Calculated properties

Within GFN1-xTB (tight binding), hexagonal-diamond germanium (#194) is found to have a unit cell volume (4 atoms) of 97.41 Å³ and a volume per atom of 24.35 Å³.
SnTeS (#14) was studied in r²SCAN+rVV10, where its unit cell volume equals 391.8 Å³, its number of formula units Z equals 4 and its volume per atom equals 32.65 Å³.
GaCu$_2$BSe$_4$ (#82) was studied in DFT-HSE06, where its unit cell volume equals 312.2 Å³ and its number of atoms in the cell equals 16.
Within DFT-r2SCAN, NiV$_2$SbPo (#187) is found to have a unit cell volume (5 atoms) of 96.20 Å³.
Sn$_2$Cd$_2$PAs$_3$ (#5) was studied in DFT-PBEsol, where its unit cell volume equals 434.9 Å³, its number of atoms in the cell equals 16 and its volume per atom equals 27.18 Å³.
Within DFT-r2SCAN, BiThLaTe (#129) is found to have a unit cell volume of 246.9 Å³ and a number of formula units Z of 2.
Ag$_2$Pd$_4$Eu$_3$Sb$_5$ (#59) was studied in PBE+U, where its unit cell volume equals 673.1 Å³ and its number of atoms in the cell equals 28.
BaCr2As2 (I4/mmm) was studied in SevenNet-l3i5 (machine-learned potential) (remark: not the ground state), where its unit cell volume (10 atoms) equals 222.7 Å³.
Within LDA+U, Cu2O (Pn-3m) is found to have a unit cell volume (6 atoms) of 74.97 Å³.
Within MACE-MPA-0 (machine-learned potential), ZrHfSe$_4$ (#166) is found to have a unit cell volume (hexagonal axes) of 395.9 Å³ and a number of formula units Z of 3.
Within DFT-r2SCAN, Ta2NbIr (Fm-3m) is found to have a unit cell volume of 267.3 Å³ and a number of formula units Z of 4.
Within DFT-PBEsol, MgCa$_2$NAs (#123) is found to have a unit cell volume (Z = 1) of 94.37 Å³.
Within DFT-HSE06, PbNiCu$_2$O$_4$ (#10) (remark: not the ground state) is found to have a unit cell volume of 104.3 Å³, a number of formula units Z of 1 and a volume per atom of 13.04 Å³.
AlFe$_3$B (#221) was studied in PET-OMat-S (machine-learned potential), where its unit cell volume (Z = 1) equals 55.07 Å³.
InK$_2$CsAs$_2$ (#72) was studied in r²SCAN+rVV10, where its unit cell volume (Z = 4) equals 865.2 Å³ and its volume per atom equals 36.05 Å³.
β-gallium oxide (#12) was studied in MACE-MPA-0 (a learned potential that was trained on PBE), at its own relaxed structure and not DFT's, where its unit cell volume equals 218.6 Å³ and its number of formula units Z equals 4.
Within r²SCAN+rVV10, ScAs$_3$Se$_6$ (#2) is found to have a unit cell volume (20 atoms) of 509.0 Å³.
RbAu3Sn2 (C2/c) was studied in DFT-r2SCAN, where its unit cell volume (24 atoms) equals 689.5 Å³.
Within MS2, NbP2 (P6/mmm) is found to have a unit cell volume (3 atoms) of 43.98 Å³.
Ag2CdBr4 (Fmm2) was studied in PET-OMAD-S (machine-learned potential), where its unit cell volume (Z = 4) equals 866.9 Å³.
Within DFT-r2SCAN, Sn$_2$RhCa (#63) is found to have a unit cell volume (Z = 4) of 355.4 Å³ and a volume per atom of 22.21 Å³.
CaZn3Al (I4mm) was studied in optPBE-vdW, where its unit cell volume (10 atoms) equals 198.9 Å³ and its volume per atom equals 19.89 Å³.
Within MACE-MPA-0 (machine-learned potential), Ir$_4$AlLiO$_8$ (#216) is found to have a unit cell volume of 621.5 Å³ and a number of atoms in the cell of 56.
Al$_2$TiLaO$_6$ (#123) was studied in SevenNet-0 (machine-learned potential), where its unit cell volume (10 atoms) equals 102.4 Å³.